Mg3RhCu2 (P-3m1) by DFT-r2SCAN -> bulk modulus B$_0$ 92 GPa
Ta4W3 (I4/mmm) by DFT-r2SCAN -> bulk modulus B$_0$ 248 GPa
LiHg2TlS4 (I-42m) by DFT-PBEsol -> bulk modulus B$_0$ 45 GPa
AlIn$_2$Ti$_5$ (I4/mmm, tetragonal) by DFT-r2SCAN -> bulk modulus B$_0$ 105 GPa
ordered LaIn$_{0.2}$Al$_{0.8}$ (P4/mmm, tetragonal) by DFT-r2SCAN -> bulk modulus B$_0$ 51 GPa
C2MnY2 (Pnma) by DFT-r2SCAN -> bulk modulus B$_0$ 113 GPa
CIrSr$_2$Zn (P4/mmm, tetragonal) by DFT-PBEsol -> bulk modulus B$_0$ 70 GPa
AgBaCa$_2$F$_8$ (P$\bar{1}$, triclinic) by DFT-r2SCAN -> bulk modulus B$_0$ 59 GPa
O$_4$TaTi (I4$_1$md, tetragonal) by r2SCAN+U -> bulk modulus B$_0$ 225 GPa
Ag$_4$Mg$_3$Zr (P4/mmm, tetragonal) by DFT-PBEsol -> bulk modulus B$_0$ 82 GPa
La$_4$O$_{12}$Ti$_3$ (R$\bar{3}$, rhombohedral) by DFT-PBEsol -> bulk modulus B$_0$ 165 GPa
Au6Cu2Zn (Fmmm) by DFT-r2SCAN -> bulk modulus B$_0$ 149 GPa
N$_3$W$_2$Zr (Cm, monoclinic) by SevenNet-0 (machine-learned potential) (remark: doubtful: it relaxed to a cell whose proportions differ from the given one's by over 8%) -> bulk modulus B$_0$ 197 GPa
ordered MnS$_{0.25}$Te$_{0.75}$ (R3m, rhombohedral) by PET-OMat-S (machine-learned potential) (remark: not the ground state) -> bulk modulus B$_0$ 28 GPa
Be2(BO3)(OH) (Pbca) by DFT-r2SCAN -> bulk modulus B$_0$ 80 GPa
Ni by DFT-r2SCAN -> bulk modulus B$_0$ 219 GPa; vs lab value: bulk modulus = 176 GPa (fcc, polycrystal)